Calculated properties

Ta₆CrMn₅ (space group Cmmm) by r²SCAN → Drude plasma frequency 4.23 eV, root-mean-square Fermi velocity 4.43 ×10⁵ m/s, resistivity–mean free path product (ρλ) 14.8 ×10⁻¹⁶ Ω m², min. plasma freq. 4.12 eV, largest intraband plasma frequency 4.34 eV, ρλ product along the best axis 14.3 ×10⁻¹⁶ Ω m²
MgZrZn₁₇ (space group R3m) by r²SCAN → Drude plasma frequency 3.79 eV, root-mean-square Fermi velocity 6.34 ×10⁵ m/s, resistivity–mean free path product (ρλ) 23.3 ×10⁻¹⁶ Ω m², min. plasma freq. 3.71 eV, largest intraband plasma frequency 3.93 eV, ρλ product along the best axis 22.4 ×10⁻¹⁶ Ω m²
YCo₂In₅ (space group Immm) by r²SCAN → Drude plasma frequency 2.64 eV, root-mean-square Fermi velocity 3.38 ×10⁵ m/s, resistivity–mean free path product (ρλ) 26.3 ×10⁻¹⁶ Ω m², min. plasma freq. 2.40 eV, largest intraband plasma frequency 2.90 eV, ρλ product along the best axis 22.9 ×10⁻¹⁶ Ω m²
VW₂Mo₅ (space group I4/mmm) by r²SCAN → Drude plasma frequency 7.59 eV, root-mean-square Fermi velocity 8.69 ×10⁵ m/s, resistivity–mean free path product (ρλ) 7.79 ×10⁻¹⁶ Ω m², min. plasma freq. 7.59 eV, largest intraband plasma frequency 7.61 eV, ρλ product along the best axis 7.77 ×10⁻¹⁶ Ω m²
MnIn₂Cr₂S₆ (space group C2/m) by r²SCAN → Drude plasma frequency 1.26 eV, root-mean-square Fermi velocity 3.41 ×10⁵ m/s, resistivity–mean free path product (ρλ) 121 ×10⁻¹⁶ Ω m², min. plasma freq. 0.57 eV, largest intraband plasma frequency 1.97 eV, ρλ product along the best axis 52.2 ×10⁻¹⁶ Ω m²
Y3PdO (space group Cmcm) by r²SCAN → Drude plasma frequency 2.57 eV, root-mean-square Fermi velocity 2.74 ×10⁵ m/s, resistivity–mean free path product (ρλ) 22.0 ×10⁻¹⁶ Ω m², min. plasma freq. 1.54 eV, largest intraband plasma frequency 3.16 eV, ρλ product along the best axis 14.8 ×10⁻¹⁶ Ω m²
Hf₅Fe₆Al (space group Immm) by r²SCAN → Drude plasma frequency 3.34 eV, root-mean-square Fermi velocity 5.24 ×10⁵ m/s, resistivity–mean free path product (ρλ) 23.5 ×10⁻¹⁶ Ω m², min. plasma freq. 3.05 eV, largest intraband plasma frequency 3.64 eV, ρλ product along the best axis 20.0 ×10⁻¹⁶ Ω m²
SrCa₆Rh (space group C2/c) by r²SCAN → Drude plasma frequency 2.54 eV, root-mean-square Fermi velocity 3.79 ×10⁵ m/s, resistivity–mean free path product (ρλ) 30.4 ×10⁻¹⁶ Ω m², min. plasma freq. 2.22 eV, largest intraband plasma frequency 2.99 eV, ρλ product along the best axis 22.8 ×10⁻¹⁶ Ω m²
Sr₂LaZn (space group P4mm) by r²SCAN → Drude plasma frequency 1.64 eV, root-mean-square Fermi velocity 3.27 ×10⁵ m/s, resistivity–mean free path product (ρλ) 67.1 ×10⁻¹⁶ Ω m², min. plasma freq. 1.14 eV, largest intraband plasma frequency 1.84 eV, ρλ product along the best axis 54.0 ×10⁻¹⁶ Ω m²
Ta3Mo2B6 (space group Cmmm) by r²SCAN → Drude plasma frequency 5.19 eV, root-mean-square Fermi velocity 5.41 ×10⁵ m/s, resistivity–mean free path product (ρλ) 11.0 ×10⁻¹⁶ Ω m², min. plasma freq. 4.29 eV, largest intraband plasma frequency 5.76 eV, ρλ product along the best axis 9.48 ×10⁻¹⁶ Ω m²
SrRu2Sn2B (space group P4/mmm) by r²SCAN → Drude plasma frequency 3.13 eV, root-mean-square Fermi velocity 4.74 ×10⁵ m/s, resistivity–mean free path product (ρλ) 26.2 ×10⁻¹⁶ Ω m², min. plasma freq. 2.94 eV, largest intraband plasma frequency 3.49 eV, ρλ product along the best axis 22.6 ×10⁻¹⁶ Ω m²
BaLa₂Pt₉ (space group R-3m) by r²SCAN → Drude plasma frequency 3.07 eV, root-mean-square Fermi velocity 3.29 ×10⁵ m/s, resistivity–mean free path product (ρλ) 18.3 ×10⁻¹⁶ Ω m², min. plasma freq. 2.28 eV, largest intraband plasma frequency 3.40 eV, ρλ product along the best axis 15.0 ×10⁻¹⁶ Ω m²
Ca₂AlSi₂ (space group Immm) by r²SCAN → Drude plasma frequency 3.87 eV, root-mean-square Fermi velocity 5.84 ×10⁵ m/s, resistivity–mean free path product (ρλ) 19.8 ×10⁻¹⁶ Ω m², min. plasma freq. 2.00 eV, largest intraband plasma frequency 4.81 eV, ρλ product along the best axis 13.0 ×10⁻¹⁶ Ω m²
Hf₂TiNbN (space group P4/mmm) by r²SCAN → Drude plasma frequency 4.35 eV, root-mean-square Fermi velocity 4.54 ×10⁵ m/s, resistivity–mean free path product (ρλ) 12.3 ×10⁻¹⁶ Ω m², min. plasma freq. 4.31 eV, largest intraband plasma frequency 4.36 eV, ρλ product along the best axis 11.9 ×10⁻¹⁶ Ω m²
Pd₈AuP₂ (space group C2/m) by r²SCAN → Drude plasma frequency 4.00 eV, root-mean-square Fermi velocity 4.54 ×10⁵ m/s, resistivity–mean free path product (ρλ) 15.3 ×10⁻¹⁶ Ω m², min. plasma freq. 3.68 eV, largest intraband plasma frequency 4.31 eV, ρλ product along the best axis 13.7 ×10⁻¹⁶ Ω m²
Ca₂CuGa₆ (space group P-3m1) by r²SCAN → Drude plasma frequency 5.39 eV, root-mean-square Fermi velocity 7.37 ×10⁵ m/s, resistivity–mean free path product (ρλ) 13.0 ×10⁻¹⁶ Ω m², min. plasma freq. 4.67 eV, largest intraband plasma frequency 5.72 eV, ρλ product along the best axis 12.0 ×10⁻¹⁶ Ω m²